{"compound": "Fr2PtP2", "space_group": "Cmcm", "method": "r²SCAN+rVV10", "effective mass of electrons along the crystallographic a axis [m₀]": 0.54, "electron effective mass along b [m₀]": 0.71, "c-axis electron effective mass [m₀]": 0.73}
{"compound": "Sc2Rh3Pt3", "space_group": "Pmmm", "method": "r2SCAN", "Drude plasma frequency [eV]": 5.63, "r.m.s. Fermi speed [×10⁵ m/s]": 5.07, "ρλ [×10⁻¹⁶ Ω m²]": 8.31, "ωp,min [eV]": 5.45, "maximum plasma frequency [eV]": 5.77, "resistivity scaling figure of merit ρλ for the best axis [×10⁻¹⁶ Ω m²]": 7.87}
{"compound": "CaNi2Ga", "space_group": "P6_3/mmc", "method": "r2SCAN", "shear modulus G [GPa]": 32.5, "E-modulus [GPa]": 85.0, "Poisson's coefficient ν": 0.31, "calculated density [g/cm³]": 5.31, "bulk modulus of elasticity [GPa]": 68.3, "A^U": 2.2}
{"compound": "Ni2FeSe6", "space_group": "C2/m", "method": "r²SCAN+rVV10", "mean Bader charge on nickel atoms [e]": 0.49, "mean Bader charge on iron atoms [e]": 0.86, "mean Bader charge on selenium atoms [e]": -0.31}